First-principles data

Within r²SCAN, cubic antiperovskite Ca3GeO (Pm-3m) is found to have a unit cell volume (Z = 1) of 104.9 Å³. trigonal CS2Zr2 (P-3m1) was studied in r²SCAN, where its unit cell volume equals 95.80 Å³ and its number of formula units Z equals 1. Within r2SCAN+rVV10, tetragonal HfLaNi (P4/nmm) is found to have a unit cell volume of 134.6 Å³, a number of formula units Z of 2 and a volume per atom of 22.43 Å³. Mg5HgSTe2Se3 (Cm) was studied in MACE-MPA-0 (machine-learned potential), where its unit cell volume (Z = 2) equals 705.1 Å³ and its volume per atom equals 29.38 Å³. tetragonal Au4Ga2La5Y (I4mm) was studied in HSE, where its unit cell volume equals 633.8 Å³ and its number of atoms in the cell equals 24. Within MS2, hexagonal AsBrHg3S4 (P6_3mc) is found to have a unit cell volume (18 atoms) of 467.6 Å³. Within r²SCAN, tetragonal C3GeSn4 (I-42m) is found to have a unit cell volume (Z = 2) of 300.4 Å³. orthorhombic Cd2SSn4Te5 (Cmmm) was studied in HSE, where its unit cell volume equals 722.4 Å³ and its number of formula units Z equals 2.